DFT results

## rhombohedral BaSrLaRuO₆ (R3)
HSE06@PBE results
remark: another spin order may be lower
net moment: 3.0 μB/formula unit

## monoclinic cobalt(II) metasilicate (C2/c)
r2SCAN+U results
net moment: 0.00 μB/formula unit

## monoclinic HfMnSe₄ (C2/m)
rVV10 results
remark: another spin order may be lower
net moment: 3.04 μB/formula unit

## orthorhombic LiMnCr₂F₈ (Cmm2)
r2SCAN+U results
net moment: 2.00 μB/formula unit

## monoclinic Zr₄Tl₂S (C2/m)
r2SCAN results
net moment: 0.00 μB/formula unit

## rhombohedral NaAgIn₂Se₂S₂ (R3̄m)
r2SCAN results
net moment: 0.00 μB/formula unit

## tetragonal Ca₂BN₂H (I4/mmm)
r2SCAN0 results
net moment: 0.00 μB/formula unit

## orthorhombic Fe₃Zn (Cmmm)
r2SCAN results
remark: the magnetic order is undecided
net moment: 0.00 μB/formula unit